formula & symmetry & theory & result \\
\hline
CrRuAs & Pnma & r2SCAN & cell volume (Z = 4) 178.1 Å³ \\
Zr3Al2 & P4_2/mnm & PBEsol & cell volume (Z = 4) 398.5 Å³; volume per atom 19.93 Å³ \\
iridium sesquioxide & P2_1/c & r2SCAN & cell volume (Z = 16) 885.6 Å³; volume per atom 11.07 Å³ \\
C4H4O2 & P2_1 & LDA & cell volume 175.8 Å³; number of formula units Z 2; volume per atom 8.791 Å³ \\
ordered Si0.5Ge0.5 & P2_1 & GFN1-xTB (tight binding) & cell volume (12 atoms) 297.3 Å³; volume per atom 24.77 Å³ \\
Ti5Ni2Zn4 & Pbam & r2SCAN & cell volume 319.7 Å³; number of atoms in the cell 22 \\
CaO3 & Aea2 & LDA & cell volume 180.8 Å³; number of atoms in the cell 16 \\
IrRhZnAl & P-43m & PBEsol & cell volume (Z = 4) 211.5 Å³ \\
WMoS4 & P-6m2 & rVV10 & cell volume 111.4 Å³; number of atoms in the cell 6 \\
BaCa3Zr4O12 & R3 & r2SCAN & cell volume (hexagonal axes) 808.2 Å³; number of formula units Z 3; volume per atom 13.47 Å³ \\
Ba2Al2Se5 & P-3m1 & SevenNet-l3i5+D3(BJ) (machine-learned potential) & cell volume 268.9 Å³; number of atoms in the cell 9 \\
VReBr2Cl4 & C2/m & r2SCAN+U & cell volume (16 atoms) 446.6 Å³; volume per atom 27.91 Å³ \\
Ag5Si & Amm2 & PBEsol & cell volume (12 atoms) 195.5 Å³; volume per atom 16.29 Å³ \\
CsRb2CdF5 & Immm & PBEsol & cell volume 372.4 Å³; number of atoms in the cell 18 \\
TiNbPd8 & P4/m & PBEsol & cell volume (10 atoms) 147.5 Å³; volume per atom 14.75 Å³ \\
dinickel boride & I4/mcm & SevenNet-l3i5 (machine-learned potential) & cell volume (12 atoms) 105.0 Å³ \\
antiperovskite Nd3InC & - & r2SCAN & cell volume 135.2 Å³; number of formula units Z 1 \\
ZrIrCu & Cmcm & SevenNet-0 (machine-learned potential) & cell volume 199.4 Å³; number of atoms in the cell 12; volume per atom 16.62 Å³ \\
Zr2TiPdSi4 & Pm & PBEsol & cell volume 128.7 Å³; number of atoms in the cell 8 \\
SiTe2O8 & C2 & HSE06 & cell volume (Z = 4) 545.6 Å³ \\
PtNiTe4 & C2/m & rVV10 & cell volume (Z = 2) 304.4 Å³; volume per atom 25.36 Å³ \\
ZrPd4Pt4 & Cm & HSE03 & cell volume (Z = 2) 278.5 Å³ \\
CoPt2Te4 & Fd-3m & r2SCAN+rVV10 & cell volume 1314 Å³; number of atoms in the cell 56 \\
Zr2TiCu3 & P4/mmm & SevenNet-l3i5 (machine-learned potential) & cell volume (6 atoms) 99.47 Å³ \\